First-principles data

r2SCAN meta-GGA predicts that calcite-type GaBO3 in R-3c has a F_vib(50 K) of 104 meV per atom, a F_vib(100 K) of 104 meV per atom, a F_vib(200 K) of 99 meV per atom, a F_vib(298 K) of 89 meV per atom, a F_vib(600 K) of 30 meV per atom and a F_vib(1000 K) of -99 meV per atom.
r²SCAN+rVV10 gives the orthorhombic ZrSi (010)/perovskite Ti3AlN (100) interface an interfacial work of separation of 3.13 J/m^2, a minimum atom–atom distance between film and substrate of 1.93 angstrom and a ΔΦ (ZrSi relative to Ti3AlN) of 0.759 eV.
MACE-MPA-0 (machine-learned potential) gives a neutral barium vacancy in BaNi2Ga2 in Cmcm, No. 63 (relative to the pure elements, supercell of 30 atoms) (remark: doubtful: it relaxed to a cell whose proportions differ from the given one's by over 8%) an E_f of 2.5 eV.
r²SCAN+rVV10 predicts that NaTlBr4 (012) in P21/c, No. 14 has a surface energy σ of 0.1 J/m^2.
PET-OMat (a learned potential that was trained on PBE), at its own relaxed structure and not DFT's predicts that B1 NaBr has a formation enthalpy of -1.6 eV atom⁻¹. In experiments on it, the formation enthalpy is -86 kcal/mol (298 K).
DFT-LDA predicts that tetragonal double perovskite Cs2AgAuCl6 (remark: doubtful: it includes the strain energy of another functional's geometry) has a formation enthalpy of -1.3 eV atom⁻¹.
HSE06 hybrid DFT gives chalcopyrite CuAlS2 in I-42d, No. 122 ([100]–[001] shear strain: +6.75%) a conduction-band effective mass of 0.24 m_e. In the lab, unstrained CuAlS2 (I-42d) shows an electron mass of 0.12 m_e (single crystal, exciton reflectivity analysis).
rVV10 gives NbMn2Te6 in C2/m, No. 12 ((010) in-plane biaxial strain of +1.6%, no out-of-plane cell relaxation) a calculated energy gap of 0.0 eV.
r2SCAN meta-GGA gives La2TmInO6 in P21/c, No. 14 a m* of holes at 7° from the a-axis of 1.5 m_e, an effective mass of holes in the b direction of 1.5 m_e and a hole effective mass at 7° from the c* axis of 1.8 m_e.
r2SCAN meta-GGA gives Hf5Ru4Ag in P4/mmm, No. 123 a density of states at the Fermi level with spin-orbit coupling of 0.33 per eV per atom.
HSE06 hybrid DFT predicts that nitrogen replacing oxygen in Al4GeO8 in C2/m, No. 12 (Wyck. 4i, x/a = 0.44, y/b = 0, z/c = 0.08) (remark: further charges may be stable) has a trap level E_t − E_v (0/-) of 2.78 eV and a trap depth E_c − E_t (0/-) of 3.17 eV.
r²SCAN+U predicts that FeInF5 in Immm, No. 71 has an antiferromagnetic transition temperature of 1.6 K, a T_MF of 9.0 K, a Weiss constant θ of -12 K, a bandwidth of the spin-wave dispersion of 1.4 meV, a maximum magnon velocity of 0.77 km/s and a smallest spin wave velocity of 0.10 km/s.